W2FeB6 (R-3m) by DFT (r2SCAN) => ΔEf -0.25 eV per atom
MgCuIn (P63/mmc, #194) by DFT-PBEsol => ΔEf -0.06 eV per atom
CaFeO3 (Imma, #74) by DFT (r2SCAN) => ΔEf -2.27 eV per atom
Nb3SbTe3 (P63/m, #176) by r²SCAN+rVV10 => ΔEf -0.50 eV per atom
LaCu4PO (Cmcm, #63) by r²SCAN+rVV10 => ΔEf -1.15 eV per atom
CaU2N4 (P4/mmm, #123) by DFT (r2SCAN) => ΔEf -1.15 eV per atom
NaH (P63/mmc, #194) by DFT-PBE => ΔEf -0.17 eV per atom; vs observed: NaH (rock-salt, Fm-3m): formation enthalpy -13.7 kcal/mol, or -0.297 eV/atom (298 K)
Y4AsS3 (I4/mmm, #139) by DFT (r2SCAN) => ΔEf -2.18 eV per atom
KNbSe3 (Pna21, #33) by DFT (r2SCAN) => ΔEf -1.10 eV per atom
RbHgS (I4/mmm) by DFT (r2SCAN) => ΔEf -0.78 eV per atom
LiMgCd (I4mm, #107) by DFT (r2SCAN) => ΔEf -0.18 eV per atom
Mg2BeSi3N6 (P21, #4) by DFT (r2SCAN) => ΔEf -1.34 eV per atom
monoclinic ZrO2 (P21/c) by MACE-MPA-0+D3(BJ) (machine-learned potential) => ΔEf -3.59 eV per atom; vs observed: formation enthalpy -258.2 kcal/mol (baddeleyite)
RbSn (P42/n) by DFT (r2SCAN) => ΔEf -0.36 eV per atom
MgPd3B (Pm-3m, #221) by DFT (r2SCAN) => ΔEf -0.45 eV per atom
ordered Cs0.4K1.6UO4 (C2/m, #12), non-spin-polarized by r²SCAN+rVV10 => ΔEf -2.87 eV per atom
Tl3BaInI6 (I4mm, #107) by r²SCAN+rVV10 => ΔEf -1.02 eV per atom
TiTaW2 (P4mm, #99) by PET-OMat-S (machine-learned potential) => ΔEf -0.02 eV per atom
Cs3Mg2F7 (I4/mmm) by DFT (r2SCAN) => ΔEf -3.40 eV per atom
Nd2O2(SO4) (C2/c, #15) by r²SCAN+rVV10 => ΔEf -2.97 eV per atom
CaPd2Sn (Fm-3m, #225) by DFT-PBE => ΔEf -0.69 eV per atom
Li3Ba2Mn3As5 (I-4m2) by DFT (r2SCAN) => ΔEf -0.88 eV per atom
BaAlSiH (P3m1, #156) by DFT (r2SCAN) => ΔEf -0.55 eV per atom
Nd2PO2Cl (P21/m, #11) by DFT (r2SCAN) => ΔEf -2.91 eV per atom
LiMnGeF7 (C2, #5) by r²SCAN+rVV10 => ΔEf -2.88 eV per atom
Cs2S2 (Pa-3, #205) by r²SCAN+rVV10 => ΔEf -1.08 eV per atom
GdAl2Si2 (P-3m1, #164) by DFT-PBE => ΔEf -0.39 eV per atom
Cr3Mn2ZnSi9 (C2, #5) by DFT (r2SCAN) => ΔEf -0.18 eV per atom
SbBO4 (Cmcm) by DFT (r2SCAN) => ΔEf -1.82 eV per atom
MgPd2As (Fm-3m, #225) by DFT (r2SCAN) => ΔEf -0.49 eV per atom
GdCo2Ni4Si4 (Amm2) by DFT (r2SCAN) => ΔEf -0.62 eV per atom
Zn2AlInP2S2 (R3m), 1 + 1 superlattice by SevenNet-l3i5 (machine-learned potential) => ΔEf -0.59 eV per atom